First-principles data

According to r2SCAN+U shifted to the HSE06 gap, CaBiCoO5 (P21/c) has a refractive index n (λ → ∞) of 2.06, a high-frequency relative permittivity of 4.26, a refractive index at a wavelength of 589 nm of 2.20, a zero-frequency electronic birefringence Δn(0) of 0.203, a 589 nm birefringence of 0.268 and an absorption threshold for vertical transitions at α = 1 μm⁻¹ of 2.81 eV.